At the r²SCAN level, CaGe(BO3)2 (R-3) shows an electron effective mass for density of states calculations of 1.5 m_e, an effective density of states in the conduction band at 300 K of 4.8e+19 cm⁻³, a ΔE to next CB of 2.02 eV, a hole effective mass mp* of 4.8 m_e, a DOS effective mass m*_DOS (holes) of 14 m_e and an effective density of states at the valence band edge at 300 K of 1.3e+21 cm⁻³.